DFT results

RbGdZnSe3 (Cmcm); r2SCAN+U, at the ground state's structure; predicted Ce³⁺ 5d level position below the host CBM -0.08 eV
Gd2SCl4 (C2/c); PBEsol, at the ground state's structure; predicted Ce³⁺ 5d level position below the host CBM 0.78 eV
NaCaPO4 (Pnma); PBEsol, at the ground state's structure; predicted Ce³⁺ 5d level position below the host CBM 0.94 eV